First-principles data

Formula	Space group	System	Theory	Result
orthorhombic In₂B₃As₂Sb₃	Imm2	-	PET-MAD-S 1.6 (machine-learned potential)	lowest zone-center optical phonon frequency (negative if imaginary) 39.62 1/cm
hexagonal NaGaSi	P6₃/mmc	-	GGA-PBEsol	lowest zone-center optical phonon frequency (negative if imaginary) 47.50 1/cm; Tr(κL)/3 at 300 K 4.442 W m-1 K-1; lattice contribution to the thermal conductivity normal to the c axis at 300 K 6.127 W m-1 K-1; lattice thermal conductivity κL along c at 300 K 1.072 W m-1 K-1; mean κ_lat of the monoisotopic crystal at T = 300 K 4.523 W m-1 K-1
trigonal Ag₂In₃	P-3m1	-	r²SCAN	lowest zone-center optical phonon frequency (negative if imaginary) 45.93 1/cm
In4As3P	Cm	-	GFN1-xTB (tight binding)	lowest zone-center optical phonon frequency (negative if imaginary) 16.32 1/cm
tetragonal MgY₂SiN₄	I-42m	-	r²SCAN+D3(BJ)-ATM	lowest zone-center optical phonon frequency (negative if imaginary) 170.5 1/cm; average high-frequency dielectric constant 5.575; n_avg (long-wavelength limit, mean over directions) 2.361; extraordinary minus ordinary refractive index 0.072
SrLaSn4	P2/m	-	MACE-MPA-0 (machine-learned potential)	lowest zone-center optical phonon frequency (negative if imaginary) -27.91 1/cm
orthorhombic LiTlI₂	Cmcm	-	GGA-PBEsol	lowest zone-center optical phonon frequency (negative if imaginary) -26.38 1/cm; average high-frequency dielectric constant 4.962; n_avg (long-wavelength limit, mean over directions) 2.228
monoclinic HgZn₂CdSSe₃	Cm	+1.5% biaxial strain in the (001) plane, other dimensions held	r²SCAN	lowest zone-center optical phonon frequency (negative if imaginary) 27.39 1/cm